First-principles data

crystal, symmetry, method, result
GaAl4As5, I-4m2, GFN1-xTB (tight binding), volume of the unit cell 442.8 Å³; number of formula units Z 2; volume per atom 22.14 Å³
Ta2Nb4Mo3W3, I4/mmm, r2SCAN+SOC, unit cell volume (Z = 2) 401.5 Å³